Computed values

Task: estimate the r2SCAN meta-GGA result for Al$_4$SrBaO$_8$ in Imm2, no. 44.
Answer: rms vibrational amplitude of barium along a single axis at T = 298 K 0.099 Å, rms vibrational amplitude of strontium along a single axis at T = 298 K 0.082 Å, rms vibrational amplitude of aluminum along a single axis at T = 298 K 0.070 Å and rms vibrational amplitude of oxygen along a single axis at T = 298 K 0.093 Å

Task: estimate the r²SCAN+rVV10 result for Nb$_3$S$_4$ in P6$_3$mc, no. 186.
Answer: magnetic moment 0.00 μB/atom

Task: estimate the r2SCAN meta-GGA result for W2CuSn in Pm.
Answer: crystallographic density D$_x$ 11.88 g/cm^3, energy relative to the most stable decomposition products 80 meV/atom, atomisation energy per atom 5.69 eV/atom and Fermi-level density of states 0.31 per eV per atom

Q: What does r²SCAN with HSE06 band edges give for the point defect $\mathrm{Ge_{N}}$ in Ge$_2$ON$_2$ in Cmc2$_1$, no. 36?
A: The number of unpaired electrons in the +3 charge state is 0.00, the number of unpaired electrons in the 0 charge state is 1 and the number of unpaired electrons in the -1 charge state is 0.00.

Task: estimate the r2SCAN meta-GGA result for Mg$_6$Te$_5$Se in C2/m, no. 12.
Answer: volume per atom 25.3 Å³ per atom

Q: What does HSE06 hybrid DFT give for Ag4HfTe4 in I-42m?
A: The theoretical E$_g$ is 2.29 eV.

Task: estimate the r2SCAN meta-GGA result for Bi$_2$Ca(150) in Cmcm, no. 63.
Answer: workfunction 3.63 eV

Q: What does r2SCAN meta-GGA give for Ga$_4$ScSr in P6/mmm, no. 191?
A: The modulus of elasticity in shear is 44.6 GPa, the elastic modulus is 108 GPa, the Poisson's ratio is 0.21, the crystallographic density D$_x$ is 5.21 g/cm^3, the bulk modulus is 60.5 GPa and the universal anisotropic index is 0.40.

Task: estimate the r²SCAN+rVV10 result for TaMn$_2$Se$_6$ in C2/m, no. 12.
Answer: absolute local spin moment on Mn including SOC 3.46 Bohr magnetons, absolute local spin moment on Ta including SOC 0.17 Bohr magnetons and total spin magnetic moment with spin-orbit coupling 6.79 μB per formula unit

Q: What does r2SCAN meta-GGA give for Mg$_2$SrBa in P4/mmm, no. 123?
A: The hyperbolic spectral bandwidth Δ(ħω) is 0.00 eV and the average interband dielectric loss factor ε″ over the 800–2500 nm band is 25.

Task: estimate the r²SCAN and r²SCAN+rVV10 result for cotunnite-type PbBr2 in Pnma.
Answer: electronic dielectric constant 5.56, lattice contribution to the permittivity ε$_{latt}$ 26.1, index of refraction (n) 2.36, Δn 0.104, optical reflectivity at photon energies below E$_g$ 0.164 and electronic polarizability 13.0 Å³ per formula unit
As measured, it has a refractive index of 2.53 (white light).

Q: What does HSE06 hybrid DFT give for Pt$_3$TlO$_4$ in Fm-3m, no. 225?
A: The theoretical direct gap E$_g$^dir is 2.39 eV, the theoretical fundamental gap including spin–orbit effects is 1.40 eV and the theoretical smallest direct gap including spin–orbit coupling (SOC) is 1.40 eV.

Task: estimate the HSE06 hybrid DFT result for Rh$_2$SrB$_2$N in I4/mmm, no. 139 (pressure: 10 GPa).
Answer: lowest ω$_{opt}$(Γ) (< 0 if imaginary) 137.5 cm⁻¹

Task: estimate the r²SCAN+rVV10 result for HfPdSn(110) [F-43m]/GeS(100) [Pnma].
Answer: W$_{sep}$ 1.33 J m-2, shortest distance across the interface 2.50 Å and interface dipole 0.10 eV

Q: What does r2SCAN meta-GGA give for TaScP in Pnma, no. 62?
A: The L* is 76, the colour parameter a* is 1, the CIELAB b* is 5 and the chroma (C*$_{ab}$) is 5.

Task: estimate the r2SCAN meta-GGA result for L12 AlPt$_3$.
Answer: magnetic moment 0.00 μB/atom